| Crystal | Space group | Method | Real part of the dielectric constant at a wavelength of 633 nm | Optical dielectric constant (imaginary part, 633 nm) |
|---|---|---|---|---|
| V2Pd2C | R-3m | r²SCAN | 1.7 | 33 |
| Ca2La2Co | No. 123 | r²SCAN | -2.1 | 17 |
| Ca2NiP | No. 38 | r²SCAN | 1.4 | 11 |
| Pt6Ge2Si | P-62m | r²SCAN | 13 | 30 |
| Ta3Mo3N4 | P4mm | r²SCAN | 4.0 | 18 |
| Sr2Pt2Bi3 | C2/m | r²SCAN+rVV10 | -3.9 | 20 |
| Ca4Mg3 | No. 191 | r²SCAN | -11 | 3.3 |
| Sc2CuAg | P4/mmm | r²SCAN | -3.4 | 7.3 |
| ScRhAl2 | No. 63 | r²SCAN | -3.7 | 15 |
| Y5GaS4 | No. 87 | r²SCAN | -0.56 | 9.2 |
| Ta2RhSi2 | No. 12 | r²SCAN | 6.1 | 22 |
| NiRhZn6 | No. 69 | r²SCAN | -9.5 | 15 |
| Ir2PdZn8 | No. 71 | r²SCAN | -4.3 | 18 |
| LaNi4In | F-43m | r²SCAN | -3.0 | 17 |
| La4Pd3Au | No. 25 | r²SCAN | -0.95 | 14 |
| Sr2Zn7In | No. 115 | r²SCAN | -11 | 17 |